First-principles data

Formula & Symmetry & Method & Result \\
\hline
SrAm2Ti2O7 & I4/mmm & r²SCAN+U & absolute value of the nuclear quadrupole coupling constant of titanium 3.16 MHz; highest Ti NQR frequency 0.677 MHz \\
NbVSi2As2 & P4mm & r²SCAN & absolute value of the nuclear quadrupole coupling constant of vanadium 5.73 MHz; highest V NQR frequency 1.23 MHz; main component V_zz of the EFG tensor at Si -3.63 ×10²¹ V/m²; silicon electric field gradient (EFG) asymmetry parameter 0.05 \\
ScMgAg & I4mm & r²SCAN & absolute value of the nuclear quadrupole coupling constant of magnesium 1.38 MHz; highest Mg NQR frequency 0.413 MHz; main component V_zz of the EFG tensor at Ag -1.09 ×10²¹ V/m²; silver electric field gradient (EFG) asymmetry parameter 0.00 \\
Hf4NiCuAs2 & Pm & r²SCAN & absolute value of the nuclear quadrupole coupling constant of copper 19.3 MHz; highest Cu NQR frequency 10.7 MHz \\
Ba2Pt4Ga3Sb & P-4m2 & r²SCAN & absolute value of the nuclear quadrupole coupling constant of antimony 165 MHz; highest Sb NQR frequency 49.4 MHz \\
Ba2Ag7Ga2 & C2/m & r²SCAN & absolute value of the nuclear quadrupole coupling constant of gallium 16.8 MHz; highest Ga NQR frequency 8.76 MHz \\
Sr2Ti2SbAsOF2 & I4mm & r²SCAN & absolute value of the nuclear quadrupole coupling constant of antimony 128 MHz; highest Sb NQR frequency 38.3 MHz; main component V_zz of the EFG tensor at As -2.58 ×10²¹ V/m²; arsenic electric field gradient (EFG) asymmetry parameter 0.00; absolute value of the nuclear quadrupole coupling constant of arsenic 19.4 MHz; highest As NQR frequency 9.68 MHz \\
Li4TaVO6 & C2 & r²SCAN+U & absolute value of the nuclear quadrupole coupling constant of vanadium 9.63 MHz; highest V NQR frequency 2.06 MHz \\
ThIrGa & P-62m & r²SCAN & absolute value of the nuclear quadrupole coupling constant of gallium 28.7 MHz; highest Ga NQR frequency 14.9 MHz \\
Zr3Pd2CuZn3 & P-62m & r²SCAN & absolute value of the nuclear quadrupole coupling constant of palladium 223 MHz; highest Pd NQR frequency 66.8 MHz; main component V_zz of the EFG tensor at Cu 1.20 ×10²¹ V/m²; copper electric field gradient (EFG) asymmetry parameter 0.00; absolute value of the nuclear quadrupole coupling constant of copper 6.39 MHz; highest Cu NQR frequency 3.19 MHz \\
NaLi2TaSe4 & P-42m & r²SCAN+rVV10 & absolute value of the nuclear quadrupole coupling constant of lithium 0.046 MHz; highest Li NQR frequency 0.024 MHz; main component V_zz of the EFG tensor at Ta 3.72 ×10²¹ V/m²; tantalum electric field gradient (EFG) asymmetry parameter 0.00; absolute value of the nuclear quadrupole coupling constant of tantalum 285 MHz; highest Ta NQR frequency 61.1 MHz \\
Mg14ZrCu & P-6m2 & r²SCAN & absolute value of the nuclear quadrupole coupling constant of copper 4.92 MHz; highest Cu NQR frequency 2.46 MHz \\
CrMn2Ni9 & P4/mmm & r²SCAN & absolute value of the nuclear quadrupole coupling constant of manganese 1.91 MHz; highest Mn NQR frequency 0.573 MHz \\
La4Ir7Ge6 & Im-3m & r²SCAN & absolute value of the nuclear quadrupole coupling constant of germanium 17.7 MHz; highest Ge NQR frequency 2.95 MHz \\
Ru2TaAl & P4/mmm & r²SCAN & absolute value of the nuclear quadrupole coupling constant of tantalum 386 MHz; highest Ta NQR frequency 82.6 MHz; main component V_zz of the EFG tensor at Al 0.85 ×10²¹ V/m²; aluminum electric field gradient (EFG) asymmetry parameter 0.00; absolute value of the nuclear quadrupole coupling constant of aluminum 3.02 MHz; highest Al NQR frequency 0.905 MHz \\
Ta2NbGe & Cmcm & r²SCAN & absolute value of the nuclear quadrupole coupling constant of niobium 35.2 MHz; highest Nb NQR frequency 5.87 MHz; main component V_zz of the EFG tensor at Ge -3.28 ×10²¹ V/m²; germanium electric field gradient (EFG) asymmetry parameter 0.92; absolute value of the nuclear quadrupole coupling constant of germanium 15.6 MHz; highest Ge NQR frequency 2.40 MHz \\
LaThTaN4 & I4mm & r²SCAN & absolute value of the nuclear quadrupole coupling constant of thorium 2005 MHz; highest Th NQR frequency 601 MHz; main component V_zz of the EFG tensor at Ta 24.3 ×10²¹ V/m²; tantalum electric field gradient (EFG) asymmetry parameter 0.00; absolute value of the nuclear quadrupole coupling constant of tantalum 1863 MHz; highest Ta NQR frequency 399 MHz \\
RbCaAs & P4/nmm & r²SCAN+rVV10 & absolute value of the nuclear quadrupole coupling constant of calcium 2.11 MHz; highest Ca NQR frequency 0.452 MHz; main component V_zz of the EFG tensor at As 3.07 ×10²¹ V/m²; arsenic electric field gradient (EFG) asymmetry parameter 0.00; absolute value of the nuclear quadrupole coupling constant of arsenic 23.1 MHz; highest As NQR frequency 11.5 MHz \\
ZrHSeI & R3m & r²SCAN+rVV10 & absolute value of the nuclear quadrupole coupling constant of iodine 209 MHz; highest I NQR frequency 62.6 MHz \\
KTb(C2O4)(SO4)·H2O & P2_1/c & r²SCAN+rVV10 & absolute value of the nuclear quadrupole coupling constant of sulfur 2.44 MHz; highest S NQR frequency 1.32 MHz \\
LaPuN2I & P2_1/m & r²SCAN & absolute value of the nuclear quadrupole coupling constant of iodine 139 MHz; highest I NQR frequency 41.3 MHz \\
CaZr(SO4)3 & R3c & r²SCAN & absolute value of the nuclear quadrupole coupling constant of zirconium 4.54 MHz; highest Zr NQR frequency 1.36 MHz; main component V_zz of the EFG tensor at S -3.97 ×10²¹ V/m²; sulfur electric field gradient (EFG) asymmetry parameter 0.45; absolute value of the nuclear quadrupole coupling constant of sulfur 6.67 MHz; highest S NQR frequency 3.44 MHz \\
BaCaZn4 & Immm & r²SCAN & absolute value of the nuclear quadrupole coupling constant of calcium 0.807 MHz; highest Ca NQR frequency 0.156 MHz; main component V_zz of the EFG tensor at Zn 7.18 ×10²¹ V/m²; zinc electric field gradient (EFG) asymmetry parameter 0.13; absolute value of the nuclear quadrupole coupling constant of zinc 21.2 MHz; highest Zn NQR frequency 6.33 MHz \\
Nb2VRu & P4/mmm & r²SCAN & absolute value of the nuclear quadrupole coupling constant of vanadium 4.43 MHz; highest V NQR frequency 0.949 MHz; main component V_zz of the EFG tensor at Ru -3.91 ×10²¹ V/m²; ruthenium electric field gradient (EFG) asymmetry parameter 0.00; absolute value of the nuclear quadrupole coupling constant of ruthenium 43.5 MHz; highest Ru NQR frequency 13.0 MHz \\
CoNiSb & P4/nmm & r²SCAN & absolute value of the nuclear quadrupole coupling constant of cobalt 12.8 MHz; highest Co NQR frequency 2.74 MHz; main component V_zz of the EFG tensor at Sb -7.97 ×10²¹ V/m²; antimony electric field gradient (EFG) asymmetry parameter 0.42; absolute value of the nuclear quadrupole coupling constant of antimony 105 MHz; highest Sb NQR frequency 30.4 MHz \\
RbThTe2Br & P21/m & r²SCAN+rVV10 & absolute value of the nuclear quadrupole coupling constant of thorium 431 MHz; highest Th NQR frequency 129 MHz; main component V_zz of the EFG tensor at Br 7.51 ×10²¹ V/m²; bromine electric field gradient (EFG) asymmetry parameter 0.10; absolute value of the nuclear quadrupole coupling constant of bromine 56.1 MHz; highest Br NQR frequency 28.1 MHz \\
Hf2CoZn & P4/mmm & r²SCAN & absolute value of the nuclear quadrupole coupling constant of cobalt 15.9 MHz; highest Co NQR frequency 3.40 MHz; main component V_zz of the EFG tensor at Zn 0.35 ×10²¹ V/m²; zinc electric field gradient (EFG) asymmetry parameter 0.78; absolute value of the nuclear quadrupole coupling constant of zinc 1.02 MHz; highest Zn NQR frequency 0.279 MHz \\
LaNiIrSnP & P4/nmm & r²SCAN & absolute value of the nuclear quadrupole coupling constant of nickel 6.42 MHz; highest Ni NQR frequency 3.21 MHz; main component V_zz of the EFG tensor at Sn -17.3 ×10²¹ V/m²; tin electric field gradient (EFG) asymmetry parameter 0.00; main component V_zz of the EFG tensor at P -2.36 ×10²¹ V/m²; phosphorus electric field gradient (EFG) asymmetry parameter 0.00 \\
LaZrSb2 & R-3m & r²SCAN+rVV10 & absolute value of the nuclear quadrupole coupling constant of zirconium 9.62 MHz; highest Zr NQR frequency 2.89 MHz; main component V_zz of the EFG tensor at Sb -1.09 ×10²¹ V/m²; antimony electric field gradient (EFG) asymmetry parameter 0.00; absolute value of the nuclear quadrupole coupling constant of antimony 14.3 MHz; highest Sb NQR frequency 4.28 MHz \\
KMnSn3O8 & Cm & r²SCAN+U & absolute value of the nuclear quadrupole coupling constant of manganese 60.2 MHz; highest Mn NQR frequency 18.1 MHz \\
La2Sc2Pt2O & I4/mmm & r²SCAN & absolute value of the nuclear quadrupole coupling constant of scandium 10.1 MHz; highest Sc NQR frequency 1.95 MHz; main component V_zz of the EFG tensor at O 0.06 ×10²¹ V/m²; oxygen electric field gradient (EFG) asymmetry parameter 0.00; absolute value of the nuclear quadrupole coupling constant of oxygen 0.040 MHz; highest O NQR frequency 0.012 MHz \\
BaPdIrO6 & P312 & r²SCAN & absolute value of the nuclear quadrupole coupling constant of oxygen 5.16 MHz; highest O NQR frequency 1.41 MHz \\